DFT results

With r2SCAN+rVV10, we obtain for PdSe2Tl2 (space group Pbam, orthorhombic) a plasmonic figure of merit −ε′/ε″ at 633 nm of 0.00, a 633 nm reflectivity of 47 %, a luminous transmittance in daylight (10 nm film) of 34 % and a reflectance difference between polarizations at 633 nm of 25 points.
With r2SCAN, we obtain for antiperovskite AlCY3 a plasmonic figure of merit −ε′/ε″ at 633 nm of 0.00, a 633 nm reflectivity of 43 %, a luminous transmittance in daylight (10 nm film) of 24 % and a reflectance difference between polarizations at 633 nm of 0 points.
With r2SCAN, we obtain for Bi4Cd3Cs2Pb (space group P-4m2, tetragonal) a plasmonic figure of merit −ε′/ε″ at 633 nm of 0.00, a 633 nm reflectivity of 40 %, a luminous transmittance in daylight (10 nm film) of 22 % and a reflectance difference between polarizations at 633 nm of 11 points.